Compound	Space group	Theory	Volume-normalized absorption cross section of a small nanosphere in water (400–700 nm) [μm²/μm³]	Volume-normalized absorption cross section of a small nanosphere in water (700–1350 nm) [μm²/μm³]
Pd6Zn5Si	Immm	DFT (r2SCAN)	27	4.6
TaFe2Pd	P4/mmm	DFT (r2SCAN)	8.0	3.7